First-principles data

1. UHSe2 in R3m, no. 160: r²SCAN+rVV10 conventional cell volume (hexagonal axes) 248.8 Å³, number of atoms in the cell 12, volume per atom 20.73 Å³
2. YMgOsH6 in F-43m, no. 216: r2SCAN cell volume (36 atoms) 332.6 Å³